With PBE+U, we obtain for Gd$_{2}$Zr$_{2}$Co$_{4}$Ge$_{7}$ in I4/mmm a volume of the unit cell of 981.0 Å³, a number of atoms in the cell of 60 and a volume per atom of 16.35 Å³.
With PBE0, we obtain for La$_{2}$Si$_{3}$O$_{9}$ in P6$_{3}$/m a unit-cell volume (28 atoms) of 413.3 Å³ and a volume per atom of 14.76 Å³.
With DFT-PBE, we obtain for KZnSb in P4/nmm a unit cell volume of 178.7 Å³, a number of atoms in the cell of 6 and a volume per atom of 29.78 Å³.
Calculations on Zr5O3 in Cmc21 with DFT-r2SCAN yield a cell volume (Z = 20) of 2424 Å³ and a volume per atom of 15.15 Å³.
With MS-PBEl, we obtain for lithium disulfide in P6$_{3}$/mmc a cell volume of 134.6 Å³ and a number of atoms in the cell of 8.
Calculations on C$_{3}$Si$_{7}$ in Imm2 with GFN1-xTB (tight binding) (remark: doubtful: it relaxed to a cell whose proportions differ from the given one's by over 8%) yield a volume of the unit cell (Z = 2) of 299.3 Å³.
With r2SCAN+rVV10, we obtain for germanium dioxide in Pnma a unit-cell volume of 119.6 Å³ and a number of formula units Z of 4.
With DFT-r2SCAN, we obtain for CaMgAu$_{2}$ in R-3m a volume of the unit cell (hexagonal axes, 12 atoms) of 264.8 Å³.
Calculations on KMgAs in P4/nmm with PBEsol+D3(BJ) yield a unit cell volume of 149.7 Å³ and a number of formula units Z of 2.
With PET-MAD-S 1.6 (machine-learned potential), we obtain for SiGe5P8 in Pm a volume of the unit cell of 320.7 Å³ and a number of formula units Z of 1.
With DFT-PBEsol, we obtain for alpha-magnesium hydride a volume of the conventional unit cell (6 atoms) of 60.02 Å³.
Calculations on VMn$_{2}$ in I4/mmm with DFT-PBEsol yield a unit cell volume of 66.61 Å³ and a number of atoms in the cell of 6.
With r2SCAN+rVV10, we obtain for LaCuSnTeSe$_{2}$ in Cmcm a volume of the unit cell (Z = 4) of 660.0 Å³ and a volume per atom of 27.50 Å³.
Calculations on delta-Al$_{3}$Ni$_{2}$ with GAM yield a volume of the conventional unit cell of 68.66 Å³ and a number of atoms in the cell of 5.
With DFT (LDA), we obtain for TaNbRu in Fmm2 a cell volume V of 190.7 Å³ and a number of formula units Z of 4.
With DFT-PBEsol, we obtain for PtCuAl$_{2}$ in P-3m1 a unit cell volume (Z = 1) of 63.69 Å³.
Calculations on BaMn$_{2}$Sb$_{2}$O in P4/mmm with DFT-PBEsol yield a cell volume (6 atoms) of 127.4 Å³ and a volume per atom of 21.23 Å³.
Calculations on K8LiAlP4 in C2/m with SevenNet-l3i5 (machine-learned potential) yield a cell volume V of 1038 Å³ and a number of atoms in the cell of 28.
With PET-MAD-S 1.6 (machine-learned potential), we obtain for Cd$_{2}$Ge$_{2}$AsP$_{3}$ in C2 a cell volume (16 atoms) of 370.3 Å³ and a volume per atom of 23.14 Å³.
With DFT-r2SCAN, we obtain for Ti$_{4}$CrMnInAl in Pmm2 a unit cell volume (Z = 1) of 133.3 Å³ and a volume per atom of 16.66 Å³.
With DFT-PBEsol, we obtain for ψ-Au$_{3}$In$_{2}$ a cell volume V (Z = 1) of 103.4 Å³.
Calculations on Au4CdSb3 in Cmmm with DFT-r2SCAN yield a volume of the conventional unit cell (Z = 2) of 365.9 Å³ and a volume per atom of 22.87 Å³.
With DFT-PBEsol, we obtain for rock-salt hafnium nitride in Fm-3m a unit-cell volume (Z = 4) of 90.97 Å³ and a volume per atom of 11.37 Å³.
Calculations on ordered Mg$_{0.75}$Cd$_{0.25}$O in R-3m with DFT-r2SCAN yield a unit cell volume (hexagonal axes, 48 atoms) of 490.3 Å³.
Calculations on CsCuPTe$_{2}$Se in P2$_{1}$/c with DFT-r2SCAN yield a volume of the unit cell of 790.8 Å³ and a number of atoms in the cell of 24.
Calculations on ZnBe$_{3}$Te$_{4}$ in C2 with DFT-r2SCAN yield a unit cell volume (32 atoms) of 768.0 Å³.
With SevenNet-l3i5 (machine-learned potential), we obtain for TaMoCAs in P3m1 a unit cell volume (Z = 1) of 55.12 Å³.
With DFT-r2SCAN, we obtain for Cr$_{7}$NiMo$_{8}$B$_{8}$ in Cm a cell volume (Z = 2) of 512.9 Å³ and a volume per atom of 10.69 Å³.
With optB88-vdW, we obtain for SrGeN$_{2}$ in P4/nmm a unit cell volume (8 atoms) of 116.6 Å³.
With DFT-r2SCAN, we obtain for Lu$_{4}$N$_{2}$O$_{3}$ in C2/m a unit-cell volume (Z = 2) of 260.8 Å³ and a volume per atom of 14.49 Å³.
Calculations on cubic elpasolite Rb$_{2}$KCrF$_{6}$ with MACE-MPA-0+D3(BJ) (machine-learned potential) yield a conventional cell volume of 720.1 Å³ and a number of atoms in the cell of 40.
Calculations on La$_{4}$Ga$_{2}$O in I4/mmm with DFT-HSE06 yield a cell volume of 390.8 Å³ and a number of atoms in the cell of 14.